When tetragonal Mg<sub>2</sub>ZnMnO<sub>4</sub> (I-42m, #121) is calculated with r2SCAN+U, the 298 K rms displacement ⟨u_c²⟩^(1/2) of oxygen atoms is 0.082 Å and the 298 K rms displacement ⟨u_⊥c²⟩^(1/2) of oxygen atoms is 0.082 Å.

We ran r2SCAN on AgLa3S7Sn (P6_3, hexagonal) and found that its 298 K rms displacement ⟨u_c²⟩^(1/2) of silver atoms is 0.156 Å, its 298 K rms displacement ⟨u_⊥c²⟩^(1/2) of silver atoms is 0.100 Å, its 298 K rms displacement ⟨u_c²⟩^(1/2) of lanthanum atoms is 0.097 Å, its 298 K rms displacement ⟨u_⊥c²⟩^(1/2) of lanthanum atoms is 0.090 Å, its 298 K rms displacement ⟨u_c²⟩^(1/2) of tin atoms is 0.079 Å and its 298 K rms displacement ⟨u_⊥c²⟩^(1/2) of tin atoms is 0.100 Å.

When hexagonal DyAgSn (P6<sub>3</sub>mc, #186) is calculated with r2SCAN, the 298 K rms displacement ⟨u_c²⟩^(1/2) of dysprosium atoms is 0.082 Å, the 298 K rms displacement ⟨u_⊥c²⟩^(1/2) of dysprosium atoms is 0.086 Å, the 298 K rms displacement ⟨u_c²⟩^(1/2) of silver atoms is 0.114 Å, the 298 K rms displacement ⟨u_⊥c²⟩^(1/2) of silver atoms is 0.092 Å, the 298 K rms displacement ⟨u_c²⟩^(1/2) of tin atoms is 0.085 Å and the 298 K rms displacement ⟨u_⊥c²⟩^(1/2) of tin atoms is 0.080 Å.

When EuBi2S4 (Pnma) is calculated with r2SCAN, the √⟨u_a²⟩ of S at 298 K is 0.113 Å, the r.m.s. amplitude of vibration of sulfur parallel to the b axis at 298 K is 0.106 Å and the 298 K rms displacement ⟨u_c²⟩^(1/2) of sulfur atoms is 0.110 Å.

We ran r2SCAN on hexagonal Zr<sub>5</sub>Sb<sub>3</sub>S (P6<sub>3</sub>/mcm, #193) and found that its 298 K rms displacement ⟨u_c²⟩^(1/2) of zirconium atoms is 0.090 Å, its 298 K rms displacement ⟨u_⊥c²⟩^(1/2) of zirconium atoms is 0.071 Å, its 298 K rms displacement ⟨u_c²⟩^(1/2) of antimony atoms is 0.089 Å, its 298 K rms displacement ⟨u_⊥c²⟩^(1/2) of antimony atoms is 0.067 Å, its 298 K rms displacement ⟨u_c²⟩^(1/2) of sulfur atoms is 0.073 Å and its 298 K rms displacement ⟨u_⊥c²⟩^(1/2) of sulfur atoms is 0.083 Å.

We ran r2SCAN on Bi2GeO5 (Cmc21) and found that its √⟨u_a²⟩ of Bi at 298 K is 0.090 Å, its r.m.s. amplitude of vibration of bismuth parallel to the b axis at 298 K is 0.087 Å, its 298 K rms displacement ⟨u_c²⟩^(1/2) of bismuth atoms is 0.087 Å, its √⟨u_a²⟩ of Ge at 298 K is 0.071 Å, its r.m.s. amplitude of vibration of germanium parallel to the b axis at 298 K is 0.074 Å and its 298 K rms displacement ⟨u_c²⟩^(1/2) of germanium atoms is 0.075 Å.

We ran r2SCAN on monoclinic CaCuAs<sub>2</sub>O<sub>7</sub> (P2<sub>1</sub>/c, #14) and found that its √⟨u_a²⟩ of As at 298 K is 0.073 Å, its r.m.s. amplitude of vibration of arsenic parallel to the b axis at 298 K is 0.070 Å, its 298 K rms displacement ⟨u_c²⟩^(1/2) of arsenic atoms is 0.075 Å, its √⟨u_a²⟩ of O at 298 K is 0.103 Å, its r.m.s. amplitude of vibration of oxygen parallel to the b axis at 298 K is 0.093 Å and its 298 K rms displacement ⟨u_c²⟩^(1/2) of oxygen atoms is 0.108 Å.

We ran r2SCAN on Cu4HfS4 (I-42m) and found that its 298 K rms displacement ⟨u_c²⟩^(1/2) of copper atoms is 0.127 Å, its 298 K rms displacement ⟨u_⊥c²⟩^(1/2) of copper atoms is 0.129 Å, its 298 K rms displacement ⟨u_c²⟩^(1/2) of hafnium atoms is 0.078 Å, its 298 K rms displacement ⟨u_⊥c²⟩^(1/2) of hafnium atoms is 0.069 Å, its 298 K rms displacement ⟨u_c²⟩^(1/2) of sulfur atoms is 0.097 Å and its 298 K rms displacement ⟨u_⊥c²⟩^(1/2) of sulfur atoms is 0.094 Å.

When orthorhombic VAs (Cmcm, #63) is calculated with r2SCAN, the √⟨u_a²⟩ of V at 298 K is 0.074 Å, the r.m.s. amplitude of vibration of vanadium parallel to the b axis at 298 K is 0.079 Å, the 298 K rms displacement ⟨u_c²⟩^(1/2) of vanadium atoms is 0.060 Å, the √⟨u_a²⟩ of As at 298 K is 0.066 Å, the r.m.s. amplitude of vibration of arsenic parallel to the b axis at 298 K is 0.067 Å and the 298 K rms displacement ⟨u_c²⟩^(1/2) of arsenic atoms is 0.067 Å.

When orthorhombic ZnSbF<sub>7</sub> (Imma, #74) is calculated with r2SCAN, the √⟨u_a²⟩ of F at 298 K is 0.168 Å, the r.m.s. amplitude of vibration of fluorine parallel to the b axis at 298 K is 0.181 Å and the 298 K rms displacement ⟨u_c²⟩^(1/2) of fluorine atoms is 0.189 Å.

When orthorhombic NaTaO3 (Pnma) is calculated with r2SCAN, the √⟨u_a²⟩ of O at 298 K is 0.086 Å, the r.m.s. amplitude of vibration of oxygen parallel to the b axis at 298 K is 0.085 Å and the 298 K rms displacement ⟨u_c²⟩^(1/2) of oxygen atoms is 0.083 Å.

When trigonal MoSeS (P-3m1, #164) is calculated with r2SCAN+rVV10, the 298 K rms displacement ⟨u_c²⟩^(1/2) of molybdenum atoms is 0.077 Å, the 298 K rms displacement ⟨u_⊥c²⟩^(1/2) of molybdenum atoms is 0.060 Å, the 298 K rms displacement ⟨u_c²⟩^(1/2) of selenium atoms is 0.081 Å, the 298 K rms displacement ⟨u_⊥c²⟩^(1/2) of selenium atoms is 0.071 Å, the 298 K rms displacement ⟨u_c²⟩^(1/2) of sulfur atoms is 0.081 Å and the 298 K rms displacement ⟨u_⊥c²⟩^(1/2) of sulfur atoms is 0.074 Å.